Calculations on SrNiGe (space group P2₁3, cubic) with r2SCAN yield an enthalpy of formation of -0.6 eV/atom.
Calculations on NaAgPb₂I₆ (space group R3, rhombohedral) with r2SCAN+rVV10 yield a theoretical electronic band gap of 2.6 eV.
With r2SCAN+rVV10, we obtain for Ag₇Te₃Se (space group Cm, monoclinic) an electric field gradient V_zz at Se of -8.43 ×10²¹ V/m² and a (V_xx − V_yy)/V_zz at the Se site of 0.64.
Calculations on Sc3Zr (space group P4/mmm) with r2SCAN-L yield an enthalpy of formation of 0.0 eV/atom.
With PET-OMat-S (machine-learned potential), we obtain for BaCaPd (space group P2₁/m, monoclinic) a lowest Γ-point phonon frequency excluding acoustic modes (imaginary reported as negative) of 56.45 cm-1.
With r2SCAN, we obtain for Ba₂BiPdO₆ (space group C2/m, monoclinic) a net magnetic moment μ of 0.0 μB/atom.
Calculations on Zn₃Se₂S (space group Cc, monoclinic) with HSE06 yield a theoretical electronic band gap of 2.7 eV.
With r2SCAN and r2SCAN+rVV10, we obtain for Sr2ZnAs2 (space group Cmc21) (remark: signs depend on the cell's orientation) a purely electronic Pockels coefficient r42 of -0.50 pm/V, a purely electronic Pockels coefficient r13 of 0.40 pm/V, a purely electronic Pockels coefficient r51 of 0.40 pm/V, a purely electronic Pockels coefficient r33 of 1.78 pm/V and a purely electronic Pockels coefficient r23 of -0.52 pm/V.
With r2SCAN+rVV10, we obtain for tetragonal Sn (101)/trigonal Sm₂O₂S (0001) a shortest nearest-neighbour distance across the interface of 2.29 angstrom and an interface dipole of 0.99 eV.
Calculations on C₉H₂₄Al₂N₂ (space group P2/c, monoclinic) with r2SCAN+rVV10 shifted to the HSE06 gap yield a refractive index for 589 nm light polarised at an angle of 7° to the a-axis of 1.61, a refractive index n for 589 nm light polarised almost normal to the a–b plane of 1.62 and a refractive index at 589 nm for light polarized along b of 1.62.
With r2SCAN, we obtain for Sc3ZnO (space group C2/m) a resistivity–mean free path product along the worst axis of 65.3 ×10⁻¹⁶ Ω m².
Calculations on NdTa₃O₉ (space group P2₁/m, monoclinic) with r2SCAN yield a 46 component of the elastic stiffness tensor in Voigt notation of -2.8 GPa.
With r2SCAN, we obtain for AcAgOSe(102) (space group P4/nmm, tetragonal) a surface energy γ of 0.6 J/m².
With HSE06, we obtain for TaAl₂ (space group P4/mmm, tetragonal) a mean atomic volume of 21 Å³ per atom.
Calculations on V_Ni× in TaNi₂Te₂ (space group Pnma, orthorhombic) (Wyckoff 4c, x = 0.1, y = 0.25, z = 0.19, nickel-rich) with r2SCAN+rVV10 yield a formation energy before relaxation of 1.50 eV and a net moment change of 0.0 μ_B.
Calculations on CsI2Cl (space group R-3m) with r2SCAN yield a mean atomic volume of 45 Å³ per atom.
With r2SCAN, we obtain for HoNiBi (space group F4̄3m, cubic) (temp. 300 K) a frequency below which phonons contribute 50% of κ_L in 100 nm grains of 76 cm-1 and a frequency below which phonons contribute 90% of κ_L in 100 nm grains of 122 cm-1.
Calculations on Ba₅Ga₂Bi (space group I4/mcm, tetragonal) with r2SCAN yield a D(E_F) of 0.45 per eV per atom.
With r2SCAN+U, we obtain for KNp2Cl8 (space group P-1) a theoretical electronic band gap of 0.0 eV.
With PBEsol, we obtain for Zr4Fe2Pd2Bi3Sb (space group C2) (on the lattice of Zr4Fe2Ni2Bi3Sb) (remark: without LO-TO splitting) a highest optical phonon frequency at Γ of 268 cm-1.
Experiment gives ZrO2 (phase not stated) a formation enthalpy of -1098 kJ/mol (298.15 K). Calculations on cubic zirconia (space group Fm3̄m, cubic) with optB86b-vdW yield an enthalpy of formation of -3.6 eV/atom.
With HSE06, we obtain for Rb₃SmBi₂Te₆ (space group C2/m, monoclinic) (remark: 4f levels left out) a theoretical electronic band gap of 2.3 eV.
Calculations on a neutral In-on-Ga antisite (site 1 of 2) in Ba2InGa3 (space group Fmmm) (24-atom cell) with r2SCAN yield a mean outward relaxation of the nearest neighbours around the defect of 0.116 angstrom and a largest atomic shift in the host crystal of 0.121 angstrom.
With r2SCAN+U, we obtain for Sr10Fe10O29 (space group Pmmm) an average Bader volume of Sr of 15.2 Å³, an average Bader volume of Fe of 7.1 Å³ and an average Bader volume of O of 12.1 Å³.